We ran DFT (PBEsol) on RuIrSi4 (#166) and found that its conventional cell volume (hexagonal axes) is 269.2 Å³ and its number of atoms in the cell is 18. We ran r2SCAN meta-GGA on Ba2SrAu3 (#164) and found that its unit cell volume is 365.0 Å³, its number of formula units Z is 2 and its volume per atom is 30.42 Å³. When C22H16AgN2O8S8 (#2) is calculated with r2SCAN+rVV10, the cell volume V is 647.5 Å³ and the number of atoms in the cell is 57. We ran MACE-MPA-0+D3(BJ) (machine-learned potential) on Sn5S3Se7 (Cm) and found that its unit cell volume (30 atoms) is 736.1 Å³.